{"compound": "MoReSe4", "space_group": "P-6m2", "method": "vdW-DF-cx", "remark": "another spin order may be lower", "total magnetic moment [μB/formula unit]": 0.52}
{"compound": "KTiAs", "space_group": "P4/nmm", "method": "r2SCAN+rVV10", "remark": "the magnetic order is undecided", "total magnetic moment [μB/formula unit]": 1.96}
{"compound": "LaMn4Al8", "space_group": "I4/mmm", "method": "PBEsol", "remark": "other calculations of this phase find no net moment", "total magnetic moment [μB/formula unit]": 8.51}
{"compound": "Ta2WIr3Ge3", "space_group": "Imm2", "method": "PBE", "total magnetic moment [μB/formula unit]": 0.00}
{"compound": "TaCr4Al3", "space_group": "P4/mmm", "method": "rSCAN", "remark": "another spin order may be lower", "total magnetic moment [μB/formula unit]": 9.56}
{"compound": "In12P10S3", "space_group": "Cc", "method": "r2SCAN+rVV10", "total magnetic moment [μB/formula unit]": 0.00}
{"compound": "LaAu2InO4", "space_group": "P-3c1", "method": "r2SCAN", "total magnetic moment [μB/formula unit]": 0.00}
{"compound": "KPtAs", "space_group": "P213", "method": "r2SCAN", "total magnetic moment [μB/formula unit]": 0.00}
{"compound": "Cu3In", "space_group": "Pmmn", "method": "r2SCAN", "total magnetic moment [μB/formula unit]": 0.00}
{"compound": "ZnIn2Se4", "space_group": "I-4", "method": "r2SCAN+rVV10", "total magnetic moment [μB/formula unit]": 0.00}
{"compound": "NiFe", "space_group": "Pm-3m", "method": "r2SCAN", "total magnetic moment [μB/formula unit]": 3.81}
{"compound": "Rb2SrZnBi2", "space_group": "I-4m2", "method": "HSE06", "total magnetic moment [μB/formula unit]": 0.00}
{"compound": "B37N35", "space_group": "Cm", "method": "r2SCAN", "total magnetic moment [μB/formula unit]": 0.00}
{"compound": "Mg2Ga5", "space_group": "I4/mmm", "method": "r2SCAN", "total magnetic moment [μB/formula unit]": 0.00}
{"compound": "Fe2ZnAl", "space_group": "I-4m2", "method": "r2SCAN", "remark": "another spin order may be lower", "total magnetic moment [μB/formula unit]": 4.98}
{"compound": "MgCdBe2S4", "space_group": "P21", "method": "r2SCAN", "total magnetic moment [μB/formula unit]": 0.00}